Simulation summary

## ScAlRh₂ (P4/mmm, No. 123)
DFT (PBEsol) results
remark: doubtful: the cell and its end members may not have kept one structure
mixing enthalpy with respect to Pm3̄m ScRh₃ and Pm3̄m ScAl₃: -513.3 meV/atom